With HSE06+D3, we obtain for Cs2SnSe3 (C2/m, #12) a magnetic moment per formula unit of 0.00 μB.
With BLYP, we obtain for Fe3CoNi2 (P3m1, #156) (remark: another spin order may be lower) a magnetic moment per formula unit of 8.90 μB.